DFT results

Compound	Symmetry	Method	Result
Ti$_{7}$MnCaSr$_{7}$O$_{24}$	R3m, #160	r2SCAN+U	pressure coefficient of the band gap dE_g/dP 35.5 meV/GPa; calculated hydrostatic deformation potential of the gap (dE_g/dlnV) -6.39 eV; normalized volume derivative of the magnetic moment, (V/M)(dM/dV) 0.44; incompressibility K 180 GPa
CrAlBi$_{2}$O$_{6}$	R3, #146	r2SCAN+U	pressure coefficient of the band gap dE_g/dP -8.6 meV/GPa; calculated hydrostatic deformation potential of the gap (dE_g/dlnV) 1.14 eV; calculated logarithmic volume derivative of the minimum direct bandgap 1.05 eV; normalized volume derivative of the magnetic moment, (V/M)(dM/dV) 0.13; incompressibility K 133 GPa